Computed values

| Compound | Symmetry | Case | Functional | Remark | H2 dissociated-state energy with the fragments next to each other (r2SCAN meta-GGA) [eV] |
|---|---|---|---|---|---|
| Ba2CuO3 | Immm | (001) surface | r²SCAN | on (001), next to Ba and O | 0.02 |